DFT results

## Na2CaGdF8 (I-4m2)
DFT-r2SCAN results
saturation magnetisation μ_0M_s: 0.44 T
DOS spin polarization at E$_F$: 99 %